Calculated properties

[GGA-PBEsol] La₆Al₂O (#225): lowest optical phonon at the zone centre (negative if imaginary) = 17.91 cm⁻¹
[r2SCAN+rVV10] CsNaAgBr₃ (#11): field gradient Vzz (Cs) = -3.92 ×10²¹ V/m², field gradient's asymmetry (Cs) = 0.15, quadrupole coupling size (Cs) = 0.325 MHz, highest NQR line (Cs) = 0.069 MHz, field gradient Vzz (Na) = -0.23 ×10²¹ V/m², field gradient's asymmetry (Na) = 0.96
[r2SCAN + spin-orbit coupling] C12H24MgO2 (P-1), electrons: highest power factor over relaxation time (300 K) = 8.1 ×10¹⁰ W/(m K² s), highest power factor over relaxation time (600 K) = 11 ×10¹⁰ W/(m K² s), highest power factor over relaxation time (900 K) = 12 ×10¹⁰ W/(m K² s)
[r2SCAN+rVV10] C₁₂H₁₃N₂O₈V (#2): mean Bader basin volume (N) = 12.7 Å³, mean Bader basin volume (H) = 4.1 Å³, mean Bader basin volume (V) = 7.5 Å³, mean Bader basin volume (C) = 9.4 Å³, mean Bader basin volume (O) = 17.6 Å³
[GGA-PBEsol] Zr2Co2GeSb (I-42d): energy of formation = -0.68 eV per atom
[r2SCAN shifted to the HSE06 gap] Li₂PbTeO₆ (#34): refractive index at long wavelengths = 1.97, electronic permittivity = 3.88, refractive index at 589 nm = 2.03, birefringence at long wavelengths = 0.089, birefringence at 589 nm = 0.091, Abbe number = 22
[r2SCAN+U] CuRhO₃ (#65): mean Bader charge (Cu) = 1.21 e, mean Bader charge (Rh) = 1.60 e, mean Bader charge (O) = -0.93 e
[GGA-PBEsol] KBiSe₂ (#160), at 1.5 GPa: lowest optical phonon at the zone centre (negative if imaginary) = 73.37 cm⁻¹, mean electronic relative permittivity = 9.341, long-wavelength refractive index (mean over directions) = 3.056
[r2SCAN+rVV10] AuTeSe (#13): width of hyperbolic range = 0.00 eV, mean interband ε2 from 800 to 2500 nm = 42
[r²SCAN] Cd₆Cu (#148), constrained to the Ag₆Cu lattice: density of states within about 0.2 eV of the Fermi level = 0.297 states/eV per atom
[r²SCAN] Ni9RhPt2 (P4/mmm): nearest neighbours (Ni–Ni) = 2.53 Å, nearest neighbours (Ni–Rh) = 2.53 Å, nearest neighbours (Ni–Pt) = 2.55 Å
[r²SCAN] TiNbVW (#216): unscreened plasma energy of free electrons = 5.49 eV, lowest plasmon = 10.17 eV, plasmonic quality −ε1/ε2 at 633 nm = 0.02, sunlight absorbed by an opaque piece = 38 %, daylight through a 10 nm film = 20 %, mean interband ε2 from 800 to 2500 nm = 41
[r2SCAN+rVV10] film of rhombohedral NiS(022̄1) on cubic InSb(110) (remark: this method failed a lab check: work of separation): work of separation = 0.71 J/m²
[r²SCAN] Sr₂Ir₃As₄ (#69): states at Fermi level with spin-orbit coupling = 0.57 per eV per atom
[PET-OMat-S (machine-learned potential)] Al₃In₅P₂Sb₆ (#6): energy of formation = -0.13 eV per atom
[r²SCAN] CaRhO3 (P6322): field gradient Vzz (O) = -8.72 ×10²¹ V/m², field gradient's asymmetry (O) = 0.10, quadrupole coupling size (O) = 5.40 MHz, highest NQR line (O) = 1.62 MHz